DFT results

MnSnI4 (C2/m) was studied in r2SCAN+U+rVV10, where its hole effective mass at 13° from the normal to the ab plane equals 0.38 m_0, its m*$_{h}$,b equals 1.0 m_0 and its hole effective mass at 13° from the a axis equals 1.1 m_0. Within r²SCAN, FeGa2Sn (P4/nmm) is found to have a mass per unit volume of 7.32 g/cm^3, an E$_{hull}$ (compound itself excluded from the hull) of 81 meV per atom, a cohesive energy (E$_{coh}$) of 3.40 eV atom⁻¹ and a density of states at the Fermi energy of 0.35 per eV per atom. Within r2SCAN+rVV10, ruthenium diselenide (C2/m, monoclinic) is found to have an average volume of ruthenium atoms by Bader partitioning of 14.1 Å^3 and an average volume of selenium atoms by Bader partitioning of 23.8 Å^3. Ca$_{3}$NF$_{3}$ (Pm$\bar{3}$m, cubic) was studied in r2SCAN shifted to the HSE06 gap, where its RI (long-wavelength limit) equals 1.75, its clamped-ion dielectric permittivity ε(∞) equals 3.05, its 589 nm refractive index equals 1.80, its Abbe number (ν$_{d}$) equals 17, its E$_{onset}$ (direct absorption, α = 1/μm) equals 3.45 eV and its theoretical onset–gap separation (E$_{onset}$ − E$_{gap}$) equals 0.08 eV. Sr$_{4}$Rh$_{2}$Zn$_{3}$ (C2/m, monoclinic) was studied in r²SCAN, where its plasma frequency equals 2.94 eV, its v$_{F}$,rms equals 4.02 ×10⁵ m/s, its product of electrical resistivity ρ and carrier mean free path λ equals 24.7 ×10⁻¹⁶ Ω m², its smallest intraband plasma frequency equals 2.44 eV, its plasma frequency along the direction where it is highest equals 3.25 eV and its electrical resistivity times electron mean free path (ρ·λ) for transport along the best axis equals 21.2 ×10⁻¹⁶ Ω m². Within r2SCAN+U, Mg$_{3}$NiO$_{4}$ (P4/m, tetragonal) is found to have a ΔH$_{f}$ of -2.3 eV atom⁻¹. GdCuO3 (R-3c) was studied in r²SCAN, where its Pugh's ductility index (B/G) equals 2.43, its compressional wave velocity equals 5.93 km s⁻¹, its shear wave velocity equals 3.06 km s⁻¹, its v$_{m}$ equals 3.42 km s⁻¹, its Debye temp. equals 461 K and its minimum lattice thermal conductivity κ$_{min}$ equals 1.4 W/(m K). cubic magnesium silicide was studied in PET-OMATPES (a learned potential that was trained on r2SCAN), at its own relaxed structure and not DFT's, where its ΔH$_{f}$ equals -0.2 eV atom⁻¹. Experimentally, it has a formation enthalpy of -63.59 kJ/mol (cubic). Ca2Pd4As3 (I-4m2) was studied in r²SCAN, where its average partial charge on calcium by Bader partitioning equals 1.47 e, its average partial charge on palladium by Bader partitioning equals -0.40 e and its average partial charge on arsenic by Bader partitioning equals -0.44 e. Within r2SCAN+rVV10, SrSI (C2/m, monoclinic) is found to have a vertical distance between the top and bottom atoms of a layer of 7.38 Å, an interlayer spacing in the crystal of 10.61 Å and a shortest interlayer contact of 4.26 Å. SrYCuSe$_{2}$S (Cmcm, orthorhombic) was studied in r²SCAN (remark: without LO-TO splitting), where its highest phonon wavenumber at q = 0 (without LO–TO splitting) equals 291 cm⁻¹. A P$_{\mathrm{Si}}$ center in non-crystalline O$_{66.67}$Zr$_{16.67}$Si$_{16.67}$ (avg. over sites) was studied in HSE (remark: this method missed its lab check; a learned potential made the glass; only 1 of 6 sites gave a value), where its vertical CTL (0 → +1) vs. VBM equals 1.64 eV, its E$_{CBM}$ − ε$_{vert}$(0→+1) equals 4.03 eV, its vertical CTL (0 → -1) vs. VBM equals 5.74 eV and its E$_{CBM}$ − ε$_{vert}$(0→-1) equals -0.06 eV. Within r2SCAN+U, AgNi(SO4)2 (C2/m) is found to have a pressure derivative of the band gap of 3.3 meV/GPa, a theoretical band gap volume deformation potential of -0.20 eV, a theoretical logarithmic volume derivative of the minimum direct bandgap of 0.18 eV, a d ln M/d ln V of -0.06 and a bulk modulus under hydrostatic loading of 61.1 GPa. Within HSE06 + spin-orbit coupling, WMoSe$_{4}$ (P$\bar{6}$m2, hexagonal) is found to have a Seebeck coefficient at zero doping and T = 600 K of -75 uV/K and a Seebeck coefficient at zero doping and T = 900 K of -33 uV/K. Li vacancy in LiMg2RuH7 (P63/mmc) was studied in r2SCAN with HSE06 band edges, where its (3+/-) CTL above the VBM equals 1.91 eV and its (3+/-) CTL below the CBM equals 2.64 eV. Within HSE, a Cu$_{\mathrm{Zn}}$ center in 4H-zinc(II) sulfide (2b site (1/3, 2/3, 0.25)) is found to have a 0–0 transition energy for electron capture starting from charge state 0 of 2.37 eV, an E$_{rel}$ (e⁻ capture at q = 0) of 0.27 eV, an avg. phonon energy (e⁻ capture at q = 0) of 32 meV, a lower-bound Huang-Rhys factor for capture of an electron by the defect with charge 0 of 8.3, a classical barrier for electron capture by multiphonon emission at a center of charge 0 of 4.13 eV and an emission peak energy for radiative electron capture in charge state 0 of 2.10 eV.